Within PBEsol+DMFT, NbCo6Al5 in #65 is found to have a linear specific heat coefficient γ of 38.76 mJ/(mol K²). Within PBEsol+DMFT, the (010) surface of RuB in Immm (4.9 Å film) is found to have a linear specific heat coefficient γ of 4.400 mJ/(mol K²). Within PBEsol+DMFT, CaPdSn2 in #63 (at 2 GPa) is found to have a linear specific heat coefficient γ of 2.820 mJ/(mol K²). Within PBEsol+DMFT, Hf2Ir2Co2InZn in #115 is found to have a linear specific heat coefficient γ of 30.664 mJ/(mol K²). Within PBEsol+DMFT, RhPt in P4/mmm is found to have a linear specific heat coefficient γ of 9.454 mJ/(mol K²). Within PBEsol+DMFT, LiMgLa2Ru2Si4 in #21 (+1.5% biaxial strain parallel to (001)) is found to have a linear specific heat coefficient γ of 18.51 mJ/(mol K²). Sc2Ni2Ge in #71 (+1% biaxial strain parallel to (010)) was studied in PBEsol+DMFT, where its linear specific heat coefficient γ equals 9.050 mJ/(mol K²). Ti4IrAg in #123 was studied in PBEsol+DMFT, where its linear specific heat coefficient γ equals 8.820 mJ/(mol K²). Within PBEsol+DMFT, ScCo4Sb2 in #136 is found to have a linear specific heat coefficient γ of 56.889 mJ/(mol K²). Ta2Co7 in #12 (keeping the Hf2Co7 lattice) was studied in PBEsol+DMFT, where its linear specific heat coefficient γ equals 80.811 mJ/(mol K²). NbSeS in #160 (1/1 SL) was studied in PBEsol+DMFT, where its linear specific heat coefficient γ equals 7.908 mJ/(mol K²). Ti2ZnSn in P4/mmm was studied in PBEsol+DMFT, where its linear specific heat coefficient γ equals 10.692 mJ/(mol K²).